Calculations on C15H8Cl4N2O (space group P-1) with r2SCAN+rVV10 yield an E_hull of 260 meV/atom, a cohesive energy Ec of 5.19 eV atom⁻¹ and a calculated density of 1.79 g/cm³. With r2SCAN+U, we obtain for Sr3CaCu4O8 (space group Pmmm) an E_hull of 25 meV/atom and a calculated density of 5.54 g/cm³. With r2SCAN+rVV10, we obtain for C15H10BrClO2S (space group P-1) an E_hull of 270 meV/atom, a cohesive energy Ec of 5.09 eV atom⁻¹ and a calculated density of 1.80 g/cm³. With r2SCAN, we obtain for AcCuSeS (space group P21/c) an E_hull of 0.0 meV/atom, a cohesive energy Ec of 4.86 eV atom⁻¹, a calculated density of 7.12 g/cm³ and a formation enthalpy with spin-orbit coupling of -1.634 eV atom⁻¹.